## trigonal NbMoCN (No. 156)
DFT-PBEsol results
lowest q = 0 optical phonon frequency ν_opt (minus sign if imaginary): 216.7 cm-1
ab-plane electron-phonon resistivity at 300 K: 17.94 μΩ cm
ρ_ph(300 K) along c: 24.87 μΩ cm
total EPC strength λ: 0.144
electron mean free path (EMFP) at 300 K: 15.84 nm

## hexagonal lanthanum sesquioxide, -0.5% uniaxial deformation along [11-20]
DFT-PBEsol results
lowest q = 0 optical phonon frequency ν_opt (minus sign if imaginary): 103.7 cm-1
direction-averaged lattice contribution to the thermal conductivity at 300 K: 3.832 W/(m K)
lattice thermal conductivity perpendicular to the c axis at 300 K: 3.886 W/(m K)
lattice thermal conductivity parallel to c (300 K): 3.724 W/(m K)
mean κ_lat of the monoisotopic crystal at T = 300 K: 3.833 W/(m K)

## cubic RuCoSi (No. 216)
DFT-PBEsol results
lowest q = 0 optical phonon frequency ν_opt (minus sign if imaginary): 244.2 cm-1

## MoTiN2 (P-6m2), on the lattice of HfTiN2
DFT-PBEsol results
lowest q = 0 optical phonon frequency ν_opt (minus sign if imaginary): 112.4 cm-1

## tetragonal Al4AsBi3 (No. 115)
PET-MAD-S 1.6 (machine-learned potential) results
lowest q = 0 optical phonon frequency ν_opt (minus sign if imaginary): 47.37 cm-1

## NaRhO2 (R-3m)
MACE-MPA-0 (machine-learned potential) results
lowest q = 0 optical phonon frequency ν_opt (minus sign if imaginary): -122.4 cm-1

## rhombohedral magnesium germanium nitride (No. 166)
PW91 results
lowest q = 0 optical phonon frequency ν_opt (minus sign if imaginary): 202.2 cm-1
average high-frequency dielectric constant: 6.345
zero-frequency electronic refractive index (directional average): 2.519
optical anisotropy Δn (n_e − n_o): -0.222

## Zn2NBr, atomically thin sheet
DFT-PBE results
lowest q = 0 optical phonon frequency ν_opt (minus sign if imaginary): 67.89 cm-1